Simulation summary

Crystal & Space group & System & Theory & Remark & Formation energy per atom [eV atom⁻¹] \\
\hline
B$_2$LaPt$_8$Sr & #191 & - & r2SCAN & - & -0.82 \\
As$_3$BiLa$_2$Rh$_4$ & #115 & - & r2SCAN & - & -0.89 \\
TiSnO2 & Cmc21 & - & r2SCAN+U+rVV10 & - & -2.42 \\
Ba2YTaO6 & I4/m & - & r2SCAN & - & -3.48 \\
MgS$_4$SeZn$_4$ & #44 & - & PET-MAD-S 1.6 (machine-learned potential) & - & -1.11 \\
Mo$_2$Ti$_2$V & #166 & - & PBEsol & - & -0.07 \\
Y10NiCd3 & P63/mmc & - & r2SCAN & - & -0.26 \\
AuCuNi$_6$ & #10 & m/n superlattice, m = 1, n = 1 & LDA & doubtful: it includes the strain energy of another functional's geometry & 0.13 \\